Calculated properties

Formula  Space group  Functional  Remark  Result
BeCdZnMgSe4  I-4, no. 82  r2SCAN  -  cell volume 373.2 Å³; number of atoms in the cell 16; volume per atom 23.32 Å³
InK2Cl3  Immm, no. 71  N12-SX  -  cell volume 386.7 Å³; number of atoms in the cell 12
AuPd4Ba2Sb3  P-4m2, no. 115  optPBE-vdW  -  cell volume (Z = 1) 247.3 Å³
MoTiW2Se8  Pmm2, no. 25  rev-vdW-DF2  -  cell volume 255.2 Å³; number of atoms in the cell 12
Mo3NbSe7Te  P3m1, no. 156  rev-vdW-DF2  -  cell volume (Z = 1) 256.5 Å³; volume per atom 21.37 Å³
TiSc2C2  C2/m, no. 12  r2SCAN  -  cell volume 291.6 Å³; number of formula units Z 4; volume per atom 14.58 Å³
Co4Fe5  I4/mmm, no. 139  r2SCAN  -  cell volume (Z = 2) 205.2 Å³
ZnRe2N4  Pbcm  r2SCAN  -  cell volume 304.6 Å³; number of formula units Z 4; volume per atom 10.88 Å³
BiLiO3  R-3c, no. 167  MACE-MPA-0 (machine-learned potential)  -  cell volume (hexagonal axes) 374.9 Å³; number of atoms in the cell 30
CsC2  I4/mmm, no. 139  r2SCAN  -  cell volume 178.5 Å³; number of atoms in the cell 6; volume per atom 29.75 Å³
Ba4Ca2Si3O9C3N6  C2/c, no. 15  PBE0  -  cell volume (Z = 4) 1808 Å³; volume per atom 16.74 Å³
Au2VDy2  P4/mbm, no. 127  PBE  -  cell volume (10 atoms) 230.5 Å³
ReMoS2Te2  Imm2, no. 44  r2SCAN  -  cell volume 532.3 Å³; number of atoms in the cell 24; volume per atom 22.18 Å³
InFeMn2  F-43m, no. 216  AM05  not the ground state  cell volume (Z = 4) 216.6 Å³; volume per atom 13.54 Å³
SrCO3  P21/m, no. 11  LDA  -  cell volume (10 atoms) 124.5 Å³
ordered W0.5Mo0.5Ni3  P-6m2, no. 187  PBE  -  cell volume (8 atoms) 95.73 Å³